{"formula": "Bi5Zr2O12", "sg": "C2/m", "xc": "DFT (r2SCAN)", "nearest neighbours (Zr–O) [Å]": 2.08, "nearest neighbours (Bi–O) [Å]": 2.22}
{"formula": "Sc7YSr4O16", "sg": "Pm, No. 6", "case": "P = 4 GPa", "xc": "DFT (PBEsol)", "lowest optical phonon at the zone centre (negative if imaginary) [cm⁻¹]": 93.25, "mean electronic relative permittivity": 4.561, "long-wavelength refractive index (mean over directions)": 2.136}